Computed values

| crystal | space group | method | volume-normalised absorption cross-section of a small spherical particle in water over 400–700 nm [μm²/μm³] | volume-normalised absorption cross-section of a small spherical particle in water over 700–1350 nm [μm²/μm³] |
|---|---|---|---|---|
| Sc2ZnGa8 | P4/mmm | r2SCAN | 9.3 | 3.0 |
| La$_{5}$PdGe$_{2}$ | Pbam, No. 55 | r2SCAN | 18 | 5.5 |
| Y5P4Te | Immm | r2SCAN | 9.7 | 9.0 |
| CaTaAs2 | R-3m | r2SCAN | 15 | 6.6 |
| Pt$_{5}$InBi | P4/mmm, No. 123 | r2SCAN | 14 | 3.0 |
| BaLaAg$_{2}$ | P2$_{1}$/m, No. 11 | r2SCAN | 30 | 6.8 |
| CaAu$_{10}$Ga$_{2}$ | Fmmm, No. 69 | r2SCAN | 23 | 2.9 |
| KThCu$_{2}$P$_{2}$ | P$\bar{3}$m1, No. 164 | r2SCAN | 12 | 3.3 |
| Cu$_{6}$InO$_{8}$Cl | Fm$\bar{3}$m, No. 225 | r2SCAN | 18 | 6.7 |
| Ru$_{4}$Al$_{3}$P | Pmmm, No. 47 | r2SCAN | 11 | 13 |
| MgPtCuAu | Pmmm, No. 47 | r2SCAN | 19 | 3.8 |
| Y$_{2}$IrIn$_{8}$ | P4/mmm, No. 123 | r2SCAN | 14 | 4.2 |
| V$_{2}$W$_{6}$Al | C2/m, No. 12 | r2SCAN | 9.7 | 3.4 |
| MgAu$_{8}$Ge$_{2}$ | C2/m, No. 12 | r2SCAN | 16 | 2.6 |
| NiIrPt$_{2}$ | Cmmm, No. 65 | r2SCAN | 11 | 2.4 |
| MgMnRu$_{2}$ | P4/mmm, No. 123 | r2SCAN | 13 | 3.7 |
| Sr$_{3}$YS$_{4}$ | Cmmm, No. 65 | r²SCAN+rVV10 | 2.4 | 29 |
| La8Si5As | I-4 | r2SCAN | 15 | 5.8 |
| ScTaPt6 | P4/mmm | r2SCAN | 6.6 | 2.1 |
| ErPtAs | P63/mmc | r2SCAN | 16 | 6.0 |
| LaAuZn$_{2}$Ge | I4mm, No. 107 | r2SCAN | 14 | 5.7 |
| Nb$_{5}$W$_{4}$Al | P4/mmm, No. 123 | r2SCAN | 12 | 3.5 |
| BaNiSi | P4/nmm | r²SCAN+rVV10 | 31 | 9.5 |
| Y$_{4}$Pd$_{15}$Bi | P4/mmm, No. 123 | r2SCAN | 10 | 5.9 |
| SrAu$_{2}$Al$_{2}$ | I4/mmm, No. 139 | r2SCAN | 21 | 5.2 |
| ZrCo$_{3}$Al$_{2}$ | P4/mmm, No. 123 | r2SCAN | 15 | 5.5 |
| BaAgSi | Immm, No. 71 | r2SCAN | 27 | 6.1 |
| Ca$_{4}$Zn$_{3}$Ga | R$\bar{3}$m, No. 166 | r2SCAN | 28 | 7.8 |
| Y$_{2}$AgGa$_{2}$ | C2/m, No. 12 | r2SCAN | 22 | 6.2 |
| Ca$_{2}$Pt$_{6}$GeP | Pmmn, No. 59 | r2SCAN | 19 | 6.7 |
| ZrRhPdGa | I$\bar{4}$m2, No. 119 | r2SCAN | 10 | 3.8 |
| MgNiAl | Pnma | r2SCAN | 17 | 4.0 |